At the r2SCAN+rVV10 level, melt-quenched amorphous Ge₁₀In₁₃Se₆₁Te₁₆ (remark: a learned potential made the glass) shows a phonon entropy at 300 K of 5.23 k_B per atom and an E_ZPE of 24.0 meV per atom. At the DFT-r2SCAN level, Tm(SeO3)Cl (Pnma) shows an isochoric heat capacity CV at T = 50 K of 33.6 J/(mol K), an isochoric heat capacity CV at T = 100 K of 68.4 J/(mol K), an isochoric heat capacity CV at T = 200 K of 102.6 J/(mol K), an isochoric heat capacity CV at T = 298 K of 120.0 J/(mol K), an isochoric heat capacity CV at T = 600 K of 139.8 J/(mol K) and an isochoric heat capacity CV at T = 1000 K of 145.8 J/(mol K). According to r2SCAN, harmonic, at constant volume, Ga₃Ni₈Ti (P2/m, no. 10) has a r2SCAN harmonic phonon heat capacity at 298 K of 277 J/(mol K). At the DFT-r2SCAN level, ordered ScPt₂Ga₀.₅Al₀.₅ (Amm2, no. 38) shows an E_above_hull of 37 meV per atom, a cohesive energy of 5.81 eV per atom, a DOS(EF) of 0.50 per eV per atom, an unrenormalised electronic heat capacity coefficient of 4.68 mJ/(mol K²), a mass density of 12.16 g/cm^3 and a heat of formation with spin-orbit effects included of -1.126 eV per atom. At the PET-OMAD-S (machine-learned potential) level, RuAl2 (I4/mmm) shows a S(298.15 K) of 67.89 J/(mol K). At the PBEsol+DMFT level, Ca₂O₅Ti₂ (P4/mmm, no. 123) (lattice fixed to that of Sr₂Ti₂O₅) shows a coefficient of the T-linear term in the electronic heat capacity of 11.925 mJ/(mol K²). According to DFT-r2SCAN, Am₂O₇Ta₂ (Fd3̄m, no. 227) has an E_above_hull of 26 meV per atom, a cohesive energy of 6.82 eV per atom, a DOS(EF) of 0.56 per eV per atom, an unrenormalised electronic heat capacity coefficient of 14.6 mJ/(mol K²), a mass density of 10.63 g/cm^3 and a heat of formation with spin-orbit effects included of -3.140 eV per atom. According to DFT-r2SCAN, zeta-Mn₂N has a heat capacity per unit mass at 300 K of 0.527 J/(g K) and an electronic contribution to the heat capacity of 0.9 J/(mol K).